Calculated properties

r²SCAN predicts that K₂Ru(SO₄)₂·6H₂O (P2₁/c) has a cell volume V of 644.8 Å³ and a number of atoms in the cell of 62.
PW91 predicts that FeNi (Pm-3m) has a cell volume V of 23.36 Å³ and a number of atoms in the cell of 2.
PBE+U predicts that K2NiF4-type dipotassium manganese tetrafluoride has a cell volume V of 237.8 Å³ and a number of atoms in the cell of 14.
r2SCAN0 gives C15 LuRh₂ a cell volume V (24 atoms) of 401.0 Å³.
r²SCAN gives Ti₅N₂ (C2/c) a cell volume V of 367.4 Å³, a number of atoms in the cell of 28 and a volume per atom of 13.12 Å³.
MACE-MPA-0 (machine-learned potential) predicts that Sn3GeO8 (I-42m) has a cell volume V of 269.1 Å³ and a number of formula units Z of 2.
PET-OMat-S (machine-learned potential) gives Na₄NiPdCr₂F₁₄ (C2/m) a cell volume V of 593.6 Å³ and a number of formula units Z of 2.
r²SCAN predicts that HfZrGe₂ (P2₁/c) has a cell volume V of 295.4 Å³ and a number of atoms in the cell of 16.